Calculated properties

According to GGA-PBEsol, HgCd2Te3 in Pmn2_1 has a lowest zone-center optical phonon frequency (negative if imaginary) of 21.26 cm^-1, an average lattice thermal conductivity at room temperature of 1.726 W m-1 K-1 and an isotropic average of the lattice thermal conductivity tensor at room temperature in the absence of isotopic disorder of 1.735 W m-1 K-1.
At the r2SCAN+rVV10 level, Hg3SnSe2F6 in P-3m1 shows an E_hull of 61 meV per atom, an atomisation energy per atom of 3.06 eV/atom, a calculated density of 6.95 g/cm³ and an energy of formation including the spin-orbit interaction of -1.686 eV/atom.
At the HSE level, PdCd2 in P-3m1 shows a lowest zone-center optical phonon frequency (negative if imaginary) of 65.18 cm^-1.
At the r2SCAN+U level, perovskite TlCoF3 (temperature: 300 K) shows a cubic force at classical thermal amplitudes (% of harmonic) of 22, a 4ph percentage of the scattering rate of heat-carrying modes of 21 and a Wigner coherence term as a percentage of total κ_L of 10.